formula; symmetry; functional; remark; E_f [eV/atom]; experiment
MnPd3; P63/mmc; r2SCAN meta-GGA; -; -0.34; -
Sc2Hf2Zr; R-3m; HSE06 hybrid DFT; doubtful: it includes the strain energy of another functional's geometry; 0.09; -
HfTe2; P-3m1; optB86b-vdW; -; -0.82; -
rhombohedral I3Sb; R-3; BEEF-vdW; -; -0.36; formation enthalpy -24 kcal/mol (298 K)
C2TaZr2; C2/c; r2SCAN meta-GGA; -; -0.81; -
CuIn3P2S2; P-4m2; HSE06 hybrid DFT; -; -0.48; -
Au2Ba4O8Sr; I4/mmm; GGA-PBEsol; -; -1.98; -
Au2AgPd2Zn2; C2/m; HSE06 hybrid DFT; -; -0.34; -